Within r²SCAN, V2PdC in P63/mmc is found to have an energy of formation of -0.48 eV/atom.
rhombohedral calcium monouranate was studied in r²SCAN, where its mean Bader charge (Ca) equals 1.63 e, its mean Bader charge (U) equals 3.00 e and its mean Bader charge (O) equals -1.16 e.